DFT results

Within DFT-r2SCAN, HgAgO in P4/mmm is found to have a cell volume of 54.22 Å³ and a number of atoms in the cell of 3.

Within EAM (force field), AlPtTa in Imma is found to have a cell volume (12 atoms) of 201.0 Å³ and a volume per atom of 16.75 Å³.